Simulation summary

At the DFT (r2SCAN) level, tetragonal cesium silver manganese fluoride Cs₂AgMnF₆ (I4/mmm) shows a magnetic moment of 4.0 μB/formula unit.
According to AM05, Heusler MnCo₂Si has a magnetic moment of 5.0 μB/formula unit.
According to optB86b-vdW, tetragonal Ni₃Fe intermetallic (P4/mmm) has a magnetic moment of 4.36 μB/formula unit.
At the HSEsol level, orthorhombic Cr₂GeO₄F₂ (Pnma) (remark: not the ground state) shows a magnetic moment of 6.00 μB/formula unit.